Calculated properties

[Boltzmann equation in r2SCAN] Cu2CdGeS4 (space group I-42m), temperature: 300: lattice thermal conductivity (κ_xx + κ_yy + κ_zz)/3 at 300 K in r2SCAN = 5.07 W/(m·K), worst-direction phonon thermal conductivity k_ph at 300 K (Boltzmann transport, r2SCAN) = 4.37 W/(m·K), highest-to-lowest directional ratio of lattice thermal conductivity κ_l at 300 K obtained by solving the BTE with r2SCAN force constants = 1.24, ⟨Γ/ω⟩ (phonon BTE, r2SCAN, 300 K) = 2.53 %, ratio of coherence conductivity κ_c to total lattice thermal conductivity κ_L at 300 K (BTE with the r2SCAN functional) = 2.46 %
[Boltzmann equation in r2SCAN] orthorhombic ZnSnN2 (space group Pna21), temperature: 300: lattice thermal conductivity (κ_xx + κ_yy + κ_zz)/3 at 300 K in r2SCAN = 44.3 W/(m·K), worst-direction phonon thermal conductivity k_ph at 300 K (Boltzmann transport, r2SCAN) = 43.53 W/(m·K), highest-to-lowest directional ratio of lattice thermal conductivity κ_l at 300 K obtained by solving the BTE with r2SCAN force constants = 1.05, ⟨Γ/ω⟩ (phonon BTE, r2SCAN, 300 K) = 0.41 %, ratio of coherence conductivity κ_c to total lattice thermal conductivity κ_L at 300 K (BTE with the r2SCAN functional) = 0.48 %
[Boltzmann equation in r2SCAN] O3 Ta1 Zn1 (space group P3̄1m), temperature: 300: lattice thermal conductivity (κ_xx + κ_yy + κ_zz)/3 at 300 K in r2SCAN = 1.8 W/(m·K), worst-direction phonon thermal conductivity k_ph at 300 K (Boltzmann transport, r2SCAN) = 0.89 W/(m·K), highest-to-lowest directional ratio of lattice thermal conductivity κ_l at 300 K obtained by solving the BTE with r2SCAN force constants = 2.47, ⟨Γ/ω⟩ (phonon BTE, r2SCAN, 300 K) = 7.70 %, ratio of coherence conductivity κ_c to total lattice thermal conductivity κ_L at 300 K (BTE with the r2SCAN functional) = 22.00 %